CsTmZnSe<sub>3</sub> in Cmcm, Tm-on-Cs antisite defect (Tm<sub>Cs</sub>) by r²SCAN+rVV10 with HSE06 band edges (remark: further charges may be stable) -> zero-phonon transition energy for hole capture by the q = -1 defect 1.92 eV, lattice relaxation energy for hole capture by the -1 charge state 1.13 eV, photoluminescence peak energy for radiative recombination of a valence-band hole with the defect in charge state -1 0.79 eV, full width at half maximum of the emission band at 300 K for hole capture at charge -1 0.57 eV
Li<sub>4</sub>PmHo<sub>3</sub>Te<sub>8</sub> in R-3m by r²SCAN+rVV10 -> density of states effective mass for electrons 0.93 m₀, conduction band effective density of states N<sub>c</sub> at 300 K 2.3e+19 cm^-3, ΔE to next CB 0.00 eV, hole effective mass m<sub>p</sub>* 0.57 m₀, hole DOS effective mass 1.5 m₀, N<sub>v</sub> at 300 K 4.8e+19 cm^-3
LiMn<sub>3</sub>(HPO<sub>4</sub>)<sub>2</sub>(PO<sub>4</sub>) in C2/c by r²SCAN+U -> E<sub>form</sub> -2.28 eV per atom
LaCu5 in F-43m by PET-MAD-S 1.6 (machine-learned potential) -> aggregate compressional wave velocity V<sub>P</sub> 3.880 km/s, speed of sound (shear waves, polycrystal) 1.798 km/s, Debye temperature derived from elastic moduli 243.5 K [lab value: LaCu5 (Haucke compound, P6/mmm): Debye temperature 258.9 K (polycrystal, calorimetric, low-temperature calorimetry)]
CaZn<sub>2</sub>Sb<sub>2</sub> in P-3m1, (10-11) slab, Zn-terminated, with Sb beneath, from the bulk band edges by r²SCAN+rVV10 -> E<sub>vac</sub> − E<sub>VBM</sub> 3.85 eV
Rb<sub>3</sub>DyBi<sub>2</sub>S<sub>6</sub> in C2/m by r²SCAN+rVV10 -> mean Bader charge on rubidium atoms 0.80 e, mean Bader charge on dysprosium atoms 1.97 e, mean Bader charge on bismuth atoms 1.39 e, mean Bader charge on sulfur atoms -1.19 e
Co<sub>2</sub>ZnC in R-3m by r2SCAN -> Co-site V<sub>zz</sub> -0.20 ×10²¹ V/m², (V<sub>xx</sub> − V<sub>yy</sub>)/V<sub>zz</sub> at the Co site 0.00, Co NQCC (absolute value) 2.06 MHz, highest pure quadrupole resonance frequency of cobalt 0.440 MHz, Zn-site V<sub>zz</sub> -7.90 ×10²¹ V/m², (V<sub>xx</sub> − V<sub>yy</sub>)/V<sub>zz</sub> at the Zn site 0.00
Ag<sub>2</sub>InSnS<sub>4</sub> in Pmn2<sub>1</sub>, (1 1 0) slab, InS-terminated, with S beneath by r²SCAN+rVV10 -> surface energy 0.35 J/m2
ScAu<sub>5</sub> in Cmmm by r2SCAN -> optical dielectric constant (real part, 633 nm) -5.4, dielectric loss factor ε″ at 633 nm wavelength 12
ordered Cs<sub>0.5</sub>K<sub>0.5</sub>PtO<sub>2</sub> in Amm2, (0 1 0) slab, 5.1 Å thick by HSE06 (remark: doubtful) -> DOS within ~0.2 eV of E<sub>F</sub> 0.404 states/eV per atom
BeTe in F-43m by PBEsol -> calculated minimum direct band gap 3.59 eV [lab value: smallest direct gap 4.1 eV (298 K)]
Y<sub>3</sub>Zr<sub>3</sub>NiTe<sub>2</sub> in P-62m by r2SCAN -> electron occupation of the 4d subshell per yttrium atom 2.3, E<sub>F</sub>-referenced center of mass of the occupied Y 4d partial DOS -1.90 eV, electron occupation of the 4d subshell per zirconium atom 3.1, E<sub>F</sub>-referenced center of mass of the occupied Zr 4d partial DOS -1.39 eV, electron occupation of the 3d subshell per nickel atom 8.7, E<sub>F</sub>-referenced center of mass of the occupied Ni 3d partial DOS -2.42 eV